Simulation summary

Formula	Symmetry	Theory	Vibrational free energy (50 K) [meV/atom]	Vibrational free energy (100 K) [meV/atom]	Vibrational free energy (200 K) [meV/atom]	Vibrational free energy (298 K) [meV/atom]	Vibrational free energy (600 K) [meV/atom]	Vibrational free energy (1000 K) [meV/atom]
Na2S2O7	P-1, triclinic	r2SCAN	89	87	76	58	-27	-191
Ag2ReCl6	R-3	r²SCAN+rVV10	27	20	-5	-42	-196	-461